| Formula | Symmetry | Theory | Transport spin polarization (negative if minority spins dominate) [%] | Minimum plasma frequency over all directions [eV] | ħω_p (largest principal component) [eV] | Bulk resistivity times mean free path, ρ_0λ [10⁻¹⁶ Ω m²] | ρλ figure of merit along the optimum axis [10⁻¹⁶ Ω m²] | Resistivity times electron mean free path along the axis where the product is largest [10⁻¹⁶ Ω m²] |
|---|---|---|---|---|---|---|---|---|
| TlPb4Se5 (thallium lead selenide) | I4/m | r²SCAN | 0.00 | 2.14 | 2.51 | 47.7 | 40.6 | 52.2 |